Calculations on layered perovskite dirubidium manganese tetrafluoride with r2SCANh yield a computed lowest direct bandgap of 4.44 eV and a crystal density of 4.08 g cm⁻³. In the lab, it shows a density of 3.95 g/cm³ (K2NiF4 type, 293 K, pycnometry).

With PBEsol, we obtain for the (010) face of ZrTiNbN3 (#44) (4.4 Å thick film) a mean nearest-neighbour (NN) spacing of 2.140 angstrom, a film thickness (nucleus to nucleus) of 2.523 angstrom and a separation of the closest pair of atoms of 2.129 angstrom.